Computed values

crystal, symmetry, functional, energy above hull (E_hull) [meV/atom], cohesive energy Ec [eV atom⁻¹], mass per unit volume [g/cm³], energy of formation including the spin-orbit interaction [eV atom⁻¹]
SbBO4, I41/amd, DFT-r2SCAN, 91, 5.14, 6.06, -1.787